Calculations on GaZrHf4 (space group C2/m, monoclinic) with r2SCAN yield an occupation n_4p per Ga atom of 2.5 and a centre of gravity of the occupied Ga 4p states with respect to the Fermi energy of -2.52 eV. Calculations on V3Te2 (space group I4/mmm, tetragonal) with rVV10 yield a formation energy from the elements of -0.1 eV/atom.